Computed values

Within r2SCAN, Ca2Ir2Si2C (space group #12) is found to have a unit cell volume (Z = 2) of 241.1 Å³.
zincblende MgS was studied in PBE+D3(BJ), where its unit cell volume (Z = 4) equals 177.8 Å³ and its volume per atom equals 22.22 Å³.
CaPdF4 (space group #140) was studied in r2SCAN, where its cell volume (24 atoms) equals 321.8 Å³.
HfTe (space group P63/mmc) was studied in PBEsol, where its volume of the conventional unit cell (4 atoms) equals 90.04 Å³.
In2Ga6As3PSb4 (space group #42) was studied in r2SCAN, where its unit cell volume equals 1716 Å³, its number of atoms in the cell equals 64 and its volume per atom equals 26.80 Å³.
Within PET-MAD-S 1.6 (machine-learned potential), Hf2TiN3 (space group Immm) is found to have a volume of the conventional unit cell of 132.1 Å³ and a number of formula units Z of 2.
InAs (space group #136) was studied in r2SCAN+rVV10, where its unit-cell volume (8 atoms) equals 237.2 Å³.
Within PET-OMAD-S (machine-learned potential), NbW4 (space group C2/m) is found to have a cell volume V (Z = 2) of 160.3 Å³ and a volume per atom of 16.03 Å³.
Within rev-vdW-DF2, YInSe3 (space group Cmc21) is found to have a unit cell volume of 586.8 Å³ and a number of atoms in the cell of 20.
Within r2SCAN, ScCuPb (space group #186) is found to have a volume of the unit cell (6 atoms) of 120.2 Å³ and a volume per atom of 20.03 Å³.
Within r2SCAN+U, CaNdNiTaO6 (space group Pc) is found to have a unit-cell volume of 241.6 Å³ and a number of formula units Z of 2.
BaTa2As2O11 (space group #166) was studied in PET-MAD-S 1.6 (machine-learned potential), where its unit cell volume (hexagonal axes) equals 745.2 Å³, its number of formula units Z equals 3 and its volume per atom equals 15.52 Å³.